With r2SCAN meta-GGA, we obtain for the Mössbauer hyperfine parameters of 193Ir in Yb$_{2}$IrGe$_{2}$ in No. 12 an isomeric shift of iridium referred to Ir metal of 0.54 mm/s. Calculations on ZnCdTe$_{2}$ in No. 115 with GGA-PBEsol yield a Debye temperature derived from elastic moduli of 187.3 K. With r2SCAN+rVV10 and r2SCAN, we obtain for ZrSe2 in R-3m an electron Fröhlich parameter α$_{e}$ of 1.17, an electron polaron binding energy of 32 meV, a polaron mass for electrons of 0.55 m_e, a valence-band Fröhlich constant of 1.03, a binding energy E$_{pol}$ of a hole polaron of 27 meV and a h⁺ polaron eff. mass of 0.43 m_e. Calculations on Cd$_{2}$CoO$_{4}$ in No. 14 with r2SCAN+U shifted to the HSE06 gap yield a n$_{b}$(589 nm) of 2.97, a principal refractive index at 589 nm (axis inclined 42° to c) of 2.98 and a real part of the refractive index at 589 nm with the electric field 42° off the a axis of 3.12. Calculations on Mg$_{2}$Ta$_{2}$FeCoIr$_{2}$ in No. 115 with r2SCAN meta-GGA yield an Ir 5d orbital occupancy per atom of 8.1 and an iridium 5d band centre (filled states only, Fermi level at zero) of -3.47 eV. With SCAN, we obtain for BiSbS$_{3}$ in No. 12 (remark: doubtful: it includes the strain energy of another functional's geometry) a ΔH$_{f}$ of -0.26 eV/atom. Calculations on Ca3Fe2Mo2O12 in P1 with r2SCAN+U yield a relative change in magnetic moment per unit volumetric strain, (dM/M)/(dV/V) of 0.07 and a bulk modulus −V(∂P/∂V) of 149 GPa. With HSE06 hybrid DFT, we obtain for the Si$_\text{Al}$–Mg$_\text{Al}$ complex in alpha-Al$_{2}$O$_{3}$ in No. 167 (remark: some electrons of Mg_Al–Si_Al(-4) may be the host's own) a (2-/4-) transition level above the valence band of 8.07 eV and a (2-/4-) transition level below the conduction band of 0.03 eV. With r2SCAN+U, we obtain for ZnMn$_{4}$F$_{10}$ in No. 166 a maximum local spin magnetic moment μ$_{spin}$ within a sphere of 4.39 Bohr magnetons. Calculations on AgIn(SeO4)2 in R-3 with r2SCAN meta-GGA (remark: has imaginary modes) yield a most negative vibrational frequency of the lattice of -28 1/cm, an ω$_{max}$ of 960 1/cm and a highest zone-centre LO frequency of 960 1/cm. With GGA-PBEsol, we obtain for LaNiCuGa in No. 160 a cell volume per atom of 18.3 Å3/atom. Calculations on Ba$_{2}$CeYO$_{5}$ in No. 36 with r2SCAN+U yield a ΔH$_{f}$ of -3.34 eV/atom. With r2SCAN+rVV10, we obtain for KBaCu$_{2}$Te$_{4}$ in No. 107 a mass per unit volume of 5.89 g cm⁻³, a formation energy ΔE$_{cp}$ relative to the most competing phases of 35 meV per atom, a cohesive energy (E$_{coh}$) of 3.50 eV/atom and a density of states at the Fermi energy of 0.24 per eV per atom. With r2SCAN meta-GGA, we obtain for Pt$_{5}$GaAl$_{2}$ in No. 55 an EFG V$_{zz}$ (Ga) of 5.80 ×10²¹ V/m², a Ga-site field-gradient asymmetry parameter of 0.87, a magnitude of C$_{Q}$(Ga) of 24.0 MHz, a highest nuclear quadrupole resonance frequency of gallium of 13.4 MHz, an EFG V$_{zz}$ (Al) of 1.41 ×10²¹ V/m² and an Al-site field-gradient asymmetry parameter of 0.41. Calculations on cubic TiCoSb(110) covered by orthorhombic CrSBr(001) with r2SCAN+rVV10 yield a work per unit area to separate the interface into two free surfaces of 0.441 J m-2, a shortest interatomic distance across the interface of 2.77 Å and an interfacial dipole of 1.05 eV. Calculations on YZr$_{4}$O$_{9}$ in No. 1 with r2SCAN and PBEsol+U (remark: signs depend on the cell's orientation) yield a piezoelectric coefficient e31 of -0.98 C/m2, a piezoelectric coefficient e32 of -0.48 C/m2, a piezoelectric coefficient e33 of -0.22 C/m2, a piezoelectric coefficient e34 of -0.31 C/m2, a piezoelectric coefficient e35 of 0.04 C/m2 and a piezoelectric coefficient e36 of -0.30 C/m2.